Q: What does PBEsol give for Zr3HfN4 (space group P4/mmm, tetragonal)?
A: The C33 is 607.3 GPa, the C44 is 125.2 GPa, the polycrystalline Poisson's ratio ν (Hill average) is 0.252, the polycrystalline longitudinal sound velocity is 7.367 km/s, the S-wave velocity of the polycrystalline material is 4.240 km/s and the Θ_D (elastic) is 617.6 K.